DFT results

| Formula | Symmetry | Case | Functional | Remark | Result |
|---|---|---|---|---|---|
| θ-alumina | - | copper interstitial migration, +1 charge state | RPA+ on r²SCAN's orbitals | this method missed its lab check | migration barrier (along [0 1 0]) 0.04 eV |
| ordered zinc-blende In$_{0.5}$Ga$_{0.5}$As | - | carbon interstitial migration, neutral, unpaired electrons: 2 | RPA+ on HSE06's orbitals | The search reached its limit of time before it had tried every likely hop, so a lower path is likelier than usual; In r2SCAN, with 0 unpaired electrons, a form that isn't compact lies up to 0.2 eV below the one that the barrier counts from; In r2SCAN, at the highest saddle, a mostly filled level lies 0.22 eV above the host's conduction edge, so with that method's gap the defect may not hold this charge there; In HSE06 the form with 0 unpaired electrons is 0.08 eV lower, and its own barrier is 0.68 eV; The program warned of gap_may_close | migration barrier (within the (0 0 1) plane) 0.71 eV |
| zircon-type hafnium silicate | - | nitrogen interstitial migration, -3 charge state | RPA+ on r²SCAN's orbitals | this method missed its lab check | migration barrier (along [0 1 0]) 1.56 eV |
| monoclinic hafnium oxide | #14 | gold interstitial migration, +3 charge state | DFT-HSE06 | - | migration barrier (in all three dimensions) 3.87 eV |
| GaSb | - | Al migration by the interstitial mechanism, zinc-blende, charge +1 | RPA+ on r²SCAN's orbitals | - | migration barrier (in all three dimensions) 1.69 eV |
| α-quartz silica | - | Va$_\text{O}$-mediated F$_\text{O}$ diffusion, +1 charge state | DFT-r2SCAN | r2SCAN's barrier changed by +0.31 eV from the smaller supercell to the larger, so it may not be converged in the cell's size; The r2SCAN search in 72 sites also met a path whose top is at only about 4.1 eV; At the highest saddle the closed shell isn't the lowest electronic state; this method missed its lab check | migration barrier (in all three dimensions) 4.78 eV |
| bixbyite indium oxide | - | indium vacancy hopping, -3 charge state | DFT-r2SCAN | not checked against measurements | migration barrier (one hop, over the shortest distance, 3.36 Å) 2.26 eV |
| α-quartz germanium dioxide | #152 | cobalt interstitial migration, +2 charge state, unpaired electrons: 3 | DFT-HSE06 | - | migration barrier (along [0 0 1]) 0.23 eV |
| zinc-blende indium phosphide | - | Va$_\text{P}$-mediated S$_\text{P}$ diffusion, neutral | CCSD(T) embedded in RPA+ | The program warned of gap_may_close; The region's orbitals weren't clearly set apart from the rest in both structures, so the two regions may not be alike; The program warned of embedding_orbital_count_uncertain and gap_may_close; this method missed its lab check | migration barrier (in all three dimensions) 2.17 eV |
| Ir | Fm-3m | C migration by the interstitial mechanism, fcc | DFT-r2SCAN | - | migration barrier (in all three dimensions) 1.54 eV |
| hexagonal GST-147 | - | germanium interstitial migration, ion charge: 2, path: the easiest | HSE06 on a learned potential's paths | - | migration barrier 0.93 eV |
| zinc-blende ZnS | - | gallium interstitial migration, +3 charge state | DFT-r2SCAN | this method missed its lab check | migration barrier (in all three dimensions) 2.07 eV |